First-principles data

r2SCAN run on Ra2CaSeO6 [Fm-3m] finished: electron density of states mass = 0.48 m_e, effective density of conduction states at 300 K = 8.4e+18 per cm³, distance to the next conduction band = 3.15 eV, hole mass = 3.1 m_e, hole density of states mass = 13 m_e, effective density of valence states at 300 K = 1.1e+21 per cm³
r²SCAN+rVV10 run on Na2CeAcTe4 [P2/m] finished: electron density of states mass = 15 m_e, effective density of conduction states at 300 K = 1.5e+21 per cm³, distance to the next conduction band of its spin = 0.00 eV, hole density of states mass = 26 m_e, effective density of valence states at 300 K = 3.3e+21 per cm³, distance to the next valence band of its spin = 0.71 eV
r2SCAN run on Ca2YNbO6 [Pc] finished: electron density of states mass = 5.2 m_e, effective density of conduction states at 300 K = 2.9e+20 per cm³, distance to the next conduction band = 0.00 eV, hole mass = 7.1 m_e, hole density of states mass = 9.9 m_e, effective density of valence states at 300 K = 7.8e+20 per cm³
r2SCAN run on AlAs [P42/mnm] finished: electron density of states mass = 0.49 m_e, effective density of conduction states at 300 K = 8.7e+18 per cm³, distance to the next conduction band = 0.00 eV, hole mass = 0.48 m_e, hole density of states mass = 1.4 m_e, effective density of valence states at 300 K = 4.2e+19 per cm³
r²SCAN+rVV10 run on C11H12CoN2O4 [P-1] finished: electron density of states mass = 10 m_e, effective density of conduction states at 300 K = 7.9e+20 per cm³, distance to the next conduction band of its spin = 0.36 eV, hole density of states mass = 21 m_e, effective density of valence states at 300 K = 2.3e+21 per cm³, distance to the next valence band of its spin = 0.05 eV
r²SCAN+rVV10 run on Cs3Cu2I5 [Pnma] finished: electron density of states mass = 0.33 m_e, effective density of conduction states at 300 K = 4.8e+18 per cm³, distance to the next conduction band = 0.44 eV, hole mass = 18 m_e, hole density of states mass = 9.5 m_e, effective density of valence states at 300 K = 7.4e+20 per cm³
r²SCAN+rVV10 run on C6H10F6N2Si [P2/c] finished: electron density of states mass = 5.5 m_e, effective density of conduction states at 300 K = 3.2e+20 per cm³, distance to the next conduction band = 0.10 eV, hole mass = 7.7 m_e, hole density of states mass = 10 m_e, effective density of valence states at 300 K = 8e+20 per cm³
r²SCAN+rVV10 run on Y2SiI2 [R-3m] finished: electron density of states mass = 1.7 m_e, effective density of conduction states at 300 K = 5.7e+19 per cm³, distance to the next conduction band = 2.50 eV, hole mass = 0.90 m_e, hole density of states mass = 1.9 m_e, effective density of valence states at 300 K = 6.8e+19 per cm³
r²SCAN+rVV10 run on Rb2PaI6 [Fm-3m] finished: electron density of states mass = 11 m_e, effective density of conduction states at 300 K = 8.5e+20 per cm³, distance to the next conduction band of its spin = 0.00 eV, hole density of states mass = 20 m_e, effective density of valence states at 300 K = 2.2e+21 per cm³, distance to the next valence band of its spin = 1.42 eV
r2SCAN run on Na4Hf2Ge3O12 [R-3c] finished: electron density of states mass = 0.46 m_e, effective density of conduction states at 300 K = 7.8e+18 per cm³, distance to the next conduction band = 0.95 eV, hole mass = 2.9 m_e, hole density of states mass = 3.0 m_e, effective density of valence states at 300 K = 1.3e+20 per cm³
r2SCAN run on Ca5Te3O14 [Cmce] finished: electron density of states mass = 0.52 m_e, effective density of conduction states at 300 K = 9.5e+18 per cm³, distance to the next conduction band = 1.02 eV, hole mass = 3.5 m_e, hole density of states mass = 5.5 m_e, effective density of valence states at 300 K = 3.2e+20 per cm³
r²SCAN+rVV10 run on LiCdAsS4 [I-4] finished: electron density of states mass = 1.3 m_e, effective density of conduction states at 300 K = 3.5e+19 per cm³, distance to the next conduction band = 1.69 eV, hole mass = 1.2 m_e, hole density of states mass = 1.8 m_e, effective density of valence states at 300 K = 6.1e+19 per cm³
r²SCAN+U run on CaW(PO4)2 [C2/m] finished: electron density of states mass = 23 m_e, effective density of conduction states at 300 K = 2.7e+21 per cm³, distance to the next conduction band of its spin = 0.98 eV, hole mass = 7.6 m_e, hole density of states mass = 6.2 m_e, effective density of valence states at 300 K = 3.9e+20 per cm³
r2SCAN run on Ta2Ni3S8 [Pbam] finished: electron density of states mass = 2.0 m_e, effective density of conduction states at 300 K = 6.9e+19 per cm³, distance to the next conduction band = 0.00 eV, hole mass = 2.6 m_e, hole density of states mass = 4.5 m_e, effective density of valence states at 300 K = 2.4e+20 per cm³
r²SCAN+rVV10 run on Ba4OBr6 [P6_3mc] finished: electron density of states mass = 0.53 m_e, effective density of conduction states at 300 K = 9.6e+18 per cm³, distance to the next conduction band = 0.08 eV, hole mass = 11 m_e, hole density of states mass = 13 m_e, effective density of valence states at 300 K = 1.2e+21 per cm³
r²SCAN+rVV10 run on C8H6BrN3O2 [P-1] finished: electron density of states mass = 5.4 m_e, effective density of conduction states at 300 K = 3.1e+20 per cm³, distance to the next conduction band = 0.24 eV, hole mass = 3.3 m_e, hole density of states mass = 3.3 m_e, effective density of valence states at 300 K = 1.5e+20 per cm³
r²SCAN+rVV10 run on Fr2PaOCl5 [I4mm] finished: electron density of states mass = 27 m_e, effective density of conduction states at 300 K = 3.6e+21 per cm³, distance to the next conduction band = 0.20 eV, hole mass = 11 m_e, hole density of states mass = 14 m_e, effective density of valence states at 300 K = 1.4e+21 per cm³
r²SCAN+rVV10 run on Cs2TlIBr2 [I4/mmm] finished: electron density of states mass = 1.6 m_e, effective density of conduction states at 300 K = 5.2e+19 per cm³, distance to the next conduction band = 0.83 eV, hole mass = 0.58 m_e, hole density of states mass = 2.0 m_e, effective density of valence states at 300 K = 7.3e+19 per cm³
r2SCAN run on LaCm3O4Cl4 [Amm2] finished: electron density of states mass = 1.6 m_e, effective density of conduction states at 300 K = 5.1e+19 per cm³, distance to the next conduction band of its spin = 0.14 eV, hole mass = 8.8 m_e, hole density of states mass = 8.2 m_e, effective density of valence states at 300 K = 5.9e+20 per cm³
r²SCAN+rVV10 run on C15H13ClN4O2 [P-1] finished: electron density of states mass = 5.7 m_e, effective density of conduction states at 300 K = 3.5e+20 per cm³, distance to the next conduction band = 0.15 eV, hole mass = 20 m_e, hole density of states mass = 10 m_e, effective density of valence states at 300 K = 8.3e+20 per cm³
r2SCAN run on Ba2As6O11 [P-1] finished: electron density of states mass = 5.0 m_e, effective density of conduction states at 300 K = 2.8e+20 per cm³, distance to the next conduction band = 0.18 eV, hole mass = 6.7 m_e, hole density of states mass = 6.1 m_e, effective density of valence states at 300 K = 3.8e+20 per cm³
r²SCAN+U run on Sr2FePaO6 [Fm-3m] finished: electron density of states mass = 11 m_e, effective density of conduction states at 300 K = 9.8e+20 per cm³, distance to the next conduction band of its spin = 0.00 eV, hole mass = 2.0 m_e, hole density of states mass = 7.2 m_e, effective density of valence states at 300 K = 4.9e+20 per cm³
r²SCAN+rVV10 run on Sr2SnS4 [Ama2] finished: electron density of states mass = 0.52 m_e, effective density of conduction states at 300 K = 9.3e+18 per cm³, distance to the next conduction band = 0.25 eV, hole mass = 2.2 m_e, hole density of states mass = 5.0 m_e, effective density of valence states at 300 K = 2.8e+20 per cm³
r2SCAN run on Na2MgGeS4 [I-4] finished: electron density of states mass = 1.2 m_e, effective density of conduction states at 300 K = 3.3e+19 per cm³, distance to the next conduction band = 1.08 eV, hole mass = 2.0 m_e, hole density of states mass = 2.1 m_e, effective density of valence states at 300 K = 7.6e+19 per cm³
r²SCAN+U run on NiAsO3 [P1] finished: electron density of states mass = 6.2 m_e, effective density of conduction states at 300 K = 3.9e+20 per cm³, distance to the next conduction band of its spin = 0.14 eV, hole mass = 2.2 m_e, hole density of states mass = 2.8 m_e, effective density of valence states at 300 K = 1.2e+20 per cm³
r2SCAN run on NaAg2F3 [Pmmn] finished: electron density of states mass = 0.52 m_e, effective density of conduction states at 300 K = 9.4e+18 per cm³, distance to the next conduction band = 1.10 eV, hole mass = 2.6 m_e, hole density of states mass = 7.3 m_e, effective density of valence states at 300 K = 4.9e+20 per cm³
r²SCAN+U run on clinopyroxene CaCoGe2O6 finished: electron density of states mass = 0.39 m_e, effective density of conduction states at 300 K = 6.2e+18 per cm³, distance to the next conduction band of its spin = 0.91 eV, hole mass = 14 m_e, hole density of states mass = 10 m_e, effective density of valence states at 300 K = 7.9e+20 per cm³
r²SCAN+rVV10 run on Ra2HgO2I2 [C2/m] finished: electron density of states mass = 0.39 m_e, effective density of conduction states at 300 K = 6.2e+18 per cm³, distance to the next conduction band = 1.46 eV, hole mass = 2.5 m_e, hole density of states mass = 4.4 m_e, effective density of valence states at 300 K = 2.3e+20 per cm³
r2SCAN run on CuAu2F8 [P2_1/c] finished: electron density of states mass = 9.2 m_e, effective density of conduction states at 300 K = 7e+20 per cm³, distance to the next conduction band of its spin = 0.00 eV, distance to the conduction bottom of the other spin = 0.72 eV, hole mass = 15 m_e, hole density of states mass = 7.4 m_e
r2SCAN run on TlCoCrSe3 [P2_1/m] finished: electron density of states mass = 3.5 m_e, effective density of conduction states at 300 K = 1.6e+20 per cm³, distance to the next conduction band of its spin = 0.00 eV, hole mass = 0.80 m_e, hole density of states mass = 1.6 m_e, effective density of valence states at 300 K = 4.9e+19 per cm³
r²SCAN+rVV10 run on CsKOsBr6 [C2] finished: electron density of states mass = 17 m_e, effective density of conduction states at 300 K = 1.8e+21 per cm³, distance to the next conduction band of its spin = 0.00 eV, hole mass = 37 m_e, hole density of states mass = 13 m_e, effective density of valence states at 300 K = 1.2e+21 per cm³
r2SCAN run on ordered Cs0.75Rb0.25F [I4/mmm] finished: electron density of states mass = 0.44 m_e, effective density of conduction states at 300 K = 7.2e+18 per cm³, distance to the next conduction band = 0.35 eV, hole mass = 2.2 m_e, hole density of states mass = 7.6 m_e, effective density of valence states at 300 K = 5.2e+20 per cm³